## C11H11NOS2 (space group P-1, triclinic)
r2SCAN+rVV10 shifted to the HSE06 gap results
calculated onset above band gap: 0.05 eV
onset of direct absorption at 10 per μm: 3.20 eV
direct absorption at 589 nm: 0.00 per μm
efficiency of an ideal solar cell 0.5 μm thick by direct absorption: 3.8 %

## Rb2PrErTe4 (space group P2/m, monoclinic)
r2SCAN+rVV10 shifted to the HSE06 gap results
remark: 4f levels left out
calculated onset above band gap: 0.69 eV
onset of direct absorption at 10 per μm: 2.80 eV
direct absorption at 589 nm: 0.18 per μm
efficiency of an ideal solar cell 0.5 μm thick by direct absorption: 11.4 %

## BaAgScTe2Se (space group Cmcm, orthorhombic)
r2SCAN+rVV10 shifted to the HSE06 gap results
calculated onset above band gap: 0.41 eV
onset of direct absorption at 10 per μm: 2.50 eV
direct absorption at 589 nm: 3.9 per μm
efficiency of an ideal solar cell 0.5 μm thick by direct absorption: 20.1 %

## CsTcF6 (space group R-3m, rhombohedral)
r2SCAN shifted to the HSE06 gap results
calculated onset above band gap: 0.08 eV
onset of direct absorption at 10 per μm: 5.40 eV
direct absorption at 589 nm: 3.0 per μm
efficiency of an ideal solar cell 0.5 μm thick by direct absorption: 7.3 %

## Cs2CaMgP2 (space group P-4m2, tetragonal)
r2SCAN+rVV10 shifted to the HSE06 gap results
calculated onset above band gap: 0.36 eV
onset of direct absorption at 10 per μm: 3.15 eV
direct absorption at 589 nm: 0.00 per μm
efficiency of an ideal solar cell 0.5 μm thick by direct absorption: 10.9 %

## Rb2Sc2As2O (space group I4/mmm, tetragonal)
r2SCAN+rVV10 shifted to the HSE06 gap results
calculated onset above band gap: 0.11 eV
onset of direct absorption at 10 per μm: 2.17 eV
direct absorption at 589 nm: 6.3 per μm
efficiency of an ideal solar cell 0.5 μm thick by direct absorption: 21.5 %

## AgCrBr4 (space group P2/m, monoclinic)
r2SCAN+U+rVV10 shifted to the HSE06 gap results
calculated onset above band gap: 0.28 eV
onset of direct absorption at 10 per μm: 2.02 eV
direct absorption at 589 nm: 20 per μm
efficiency of an ideal solar cell 0.5 μm thick by direct absorption: 19.3 %

## Y2MgRhO6 (space group P21/c)
r2SCAN shifted to the HSE06 gap results
calculated onset above band gap: 0.00 eV
onset of direct absorption at 10 per μm: 1.69 eV
efficiency of an ideal solar cell 0.5 μm thick by direct absorption: 27.1 %

## Ba2OTe (space group Cmcm, orthorhombic)
r2SCAN+rVV10 shifted to the HSE06 gap results
calculated onset above band gap: 0.14 eV
onset of direct absorption at 10 per μm: 3.66 eV
direct absorption at 589 nm: 0.00 per μm
efficiency of an ideal solar cell 0.5 μm thick by direct absorption: 10.0 %

## BiTi4S8 (space group C2, monoclinic)
r2SCAN shifted to the HSE06 gap results
calculated onset above band gap: 0.10 eV
onset of direct absorption at 10 per μm: 1.33 eV
direct absorption at 589 nm: 31 per μm
efficiency of an ideal solar cell 0.5 μm thick by direct absorption: 28.2 %

## CaGe3Se4 (space group Pm, monoclinic)
r2SCAN shifted to the HSE06 gap results
calculated onset above band gap: 0.08 eV
onset of direct absorption at 10 per μm: 1.58 eV
direct absorption at 589 nm: 21 per μm
efficiency of an ideal solar cell 0.5 μm thick by direct absorption: 28.5 %

## RbK3Au2Sb2 (space group Pm)
r2SCAN+rVV10 shifted to the HSE06 gap results
calculated onset above band gap: 0.43 eV
onset of direct absorption at 10 per μm: 2.36 eV
direct absorption at 589 nm: 1.9 per μm
efficiency of an ideal solar cell 0.5 μm thick by direct absorption: 20.7 %